Computed values

Q: What does r2SCAN+rVV10 give for MnSb10Te7 [P-3m1, No. 164]?
A: The total magnetic moment per formula unit is 0.00 μB.

Q: What does r2SCAN+rVV10 give for tribarium phosphate [R-3m, No. 166]?
A: The total magnetic moment per formula unit is 0.00 μB.

Q: What does r2SCAN meta-GGA give for AuCoCaGe2 [I-4m2, No. 119] (remark: another spin order may be lower)?
A: The total magnetic moment per formula unit is 1.63 μB.

Q: What does r2SCAN+U give for ZnMn2O3 [Imm2]?
A: The total magnetic moment per formula unit is 0.00 μB.

Q: What does r2SCAN meta-GGA give for LaIr2Al9 [I41/amd]?
A: The total magnetic moment per formula unit is 0.00 μB.

Task: estimate the r2SCAN meta-GGA result for wurtzite chromium mononitride [P6_3mc, No. 186].
Answer: total magnetic moment per formula unit 0.00 μB

Task: estimate the DFT (PBEsol) result for La2Cu3O6 [Cmmm].
Answer: total magnetic moment per formula unit 0.00 μB

Q: What does r2SCAN+rVV10 give for Sn2CeNa3Se6 [C2/m, No. 12]?
A: The total magnetic moment per formula unit is 0.00 μB.

Task: estimate the r2SCAN meta-GGA result for La7S [Cmcm, No. 63].
Answer: total magnetic moment per formula unit 0.09 μB

Q: What does r2SCAN meta-GGA give for NdScSb [I4/mmm] (remark: other calculations of this phase find no net moment)?
A: The total magnetic moment per formula unit is 5.03 μB.

Task: estimate the r2SCAN+rVV10 result for In2CuAsTe2 [Cc, No. 9].
Answer: total magnetic moment per formula unit 0.00 μB

Q: What does MS2 give for cubic monostrontium ruthenate?
A: The total magnetic moment per formula unit is 2.00 μB.

Task: estimate the r2SCAN+D4 result for cubic Laves phase Cr2Nb.
Answer: total magnetic moment per formula unit 0.00 μB

Q: What does HLE16 give for Ir2Ca5SrO12 [P1, No. 1] (remark: another spin order may be lower)?
A: The total magnetic moment per formula unit is 6.0 μB.

Q: What does DFT-LDA give for B20 AlPd?
A: The total magnetic moment per formula unit is 0.00 μB.

Q: What does r2SCAN+U give for LaCrO3 [Im-3]?
A: The total magnetic moment per formula unit is 0.00 μB.

Task: estimate the r2SCAN meta-GGA result for shandite-type Tl2Rh3S2.
Answer: total magnetic moment per formula unit 0.00 μB

Q: What does PBE+U give for SnCrYO5 [P-1, No. 2]?
A: The total magnetic moment per formula unit is 0.00 μB.

Task: estimate the r2SCAN+rVV10 result for MnC4N4H20Te2 [C2/c, No. 15].
Answer: total magnetic moment per formula unit 0.00 μB

Q: What does r2SCAN meta-GGA give for Mn5Ge4O18 [C2/m, No. 12] (remark: the magnetic order is undecided)?
A: The total magnetic moment per formula unit is 3.00 μB.

Q: What does LDA (VWN) give for AlRuSr2O6 [Fm-3m, No. 225] (remark: not the ground state)?
A: The total magnetic moment per formula unit is 1.61 μB.

Q: What does r2SCAN meta-GGA give for IrBa2O3 [Immm, No. 71]?
A: The total magnetic moment per formula unit is 0.00 μB.

Task: estimate the DFT (PBE) result for AgFe [R-3m, No. 166] (remark: another spin order may be lower).
Answer: total magnetic moment per formula unit 2.83 μB

Q: What does r2SCAN meta-GGA give for AuRh15Mn16Si16 [Cm, No. 8]?
A: The total magnetic moment per formula unit is 61.07 μB.

Q: What does r2SCAN+rVV10 give for C13H15CuN3O6S [P-1, No. 2]?
A: The total magnetic moment per formula unit is 1.00 μB.

Task: estimate the r2SCAN+rVV10 result for MgGd3N [Pm-3m, No. 221].
Answer: total magnetic moment per formula unit 22.62 μB

Task: estimate the DFT (PBEsol) result for Mo2CrTi3N6 [P-6, No. 174].
Answer: total magnetic moment per formula unit 0.43 μB

Task: estimate the r2SCAN+rVV10 result for ThTe4 [P4/mcc, No. 124].
Answer: total magnetic moment per formula unit 0.00 μB

Task: estimate the BEEF-vdW result for NiAs-type chromium monoselenide (remark: not the ground state).
Answer: total magnetic moment per formula unit 4.00 μB

Task: estimate the r2SCAN meta-GGA result for MnBa2P2O8 [C2/m, No. 12] (remark: another spin order may be lower).
Answer: total magnetic moment per formula unit 5.00 μB

Task: estimate the HSE06 hybrid DFT result for BiGd2O2 [I4/mmm, No. 139] (remark: other calculations of this phase find no net moment).
Answer: total magnetic moment per formula unit 13.80 μB

Task: estimate the MS2 result for monoclinic molybdenum(IV) oxide [P2_1/c, No. 14].
Answer: total magnetic moment per formula unit 0.00 μB